Simulation summary

r2SCAN predicts that TiCoRhIr in Pmmm, no. 47 has a Re εr at 633 nm wavelength of 13 and an imaginary part of the dielectric function at 633 nm of 37.

r²SCAN+rVV10 gives Ta2MoTe6 in C2/m, no. 12 a worst-axis ρ0λ of 158 ×10⁻¹⁶ Ω m².

r2SCAN gives CeNiSi in I4_1md, no. 109 a shortest Ni–Si distance of 2.31 Å and a shortest Ce–Ni distance of 3.02 Å.

r²SCAN+rVV10 predicts that Rb3ErBi2S6 in C2/m, no. 12 has a Bader partial charge averaged over Rb sites of 0.80 e, a Bader partial charge averaged over Er sites of 1.98 e, a Bader partial charge averaged over Bi sites of 1.39 e and a Bader partial charge averaged over S sites of -1.19 e.

r²SCAN+rVV10 predicts that TcICl3 in Cc, no. 9 has a magnitude of the I quadrupole coupling constant of 844 MHz and a highest I NQR frequency of 248 MHz.

r2SCAN predicts that Cr2Ni9Ga in P4/mmm has a plasma energy ħω_p of 2.95 eV, a square root of the mean-square Fermi velocity of 1.93 ×10⁵ m/s, a resistivity–mean free path product (ρλ) of 13.7 ×10⁻¹⁶ Ω m², a minimum plasma energy ħω_p of 2.40 eV, a ħω_p (max) of 3.19 eV and a product of bulk resistivity and mean free path (ρ0λ) along the optimal axis of 11.4 ×10⁻¹⁶ Ω m².

a dielectric-dependent hybrid with spin–orbit coupling gives the junction between Ba0.5Pb0.5Zr0.25Hf0.75O3 and SrZrO3, pseudomorphic on SrZrO3(001) a barrier height for holes going from the first layer to the second layer of 0.851 eV, a calculated energy gap of the first layer of 4.27 eV and a calculated energy gap of the second layer of 5.93 eV.

r2SCAN gives CaZn2IrO6 in C2/c a Bader partial charge averaged over Ca sites of 1.59 e, a Bader partial charge averaged over Zn sites of 1.36 e, a Bader partial charge averaged over Ir sites of 2.29 e and a Bader partial charge averaged over O sites of -1.10 e.

r2SCAN predicts that Pt3In4 in R-3m has an electronic DOS in a window of about ±0.2 eV centered on the Fermi energy of 0.333 states/eV per atom.

SOGGA gives C12H4F4Cl2O2 in P-1, no. 2 a calculated Eg of 1.10 eV.

r²SCAN+U gives Fe2VO3(PO4) in Cm a DOS effective mass md* of the conduction band of 4.9 m₀, an electron effective density of states (Nc) at room temperature of 2.7e+20 per cm³, an E(next same-spin CB) − E(lowest CB) of 0.25 eV, a separation between Ec↑ and Ec↓ of 0.21 eV, an effective hole mass of 6.2 m₀ and a valence-band density-of-states effective mass of 4.4 m₀.

r2SCAN gives Ru2ZrAl in P4/mmm an ε2 at 3 eV excluding the intraband (Drude) term of 16 and an ε2 at 5 eV excluding the intraband (Drude) term of 14.

r2SCAN predicts that the (10-11) surface of HfZrCN in R3m (ending in half a plane of Zr over N and, on the other side, ending in half a plane of Zr over C) has an average surface formation energy of 2.81 J m-2 and an average isotropic surface stress (positive = tensile) of 0.6 N/m.

r2SCAN gives Sc6RuP2 in P-62m, no. 189 a CIELAB lightness L* of 68, a CIELAB red-green coordinate a* of 7, a b* of -3 and a chroma in the CIE L*a*b* colour space of 8.

r²SCAN+rVV10 predicts that ordered Cs0.75Rb0.125Na0.125Pb in Pa-3, no. 205 has a calculated Eg of 1.17 eV.

PBEsol gives TiVSi2 in Pmc2_1, no. 26 a formation energy per atom of -0.64 eV atom⁻¹.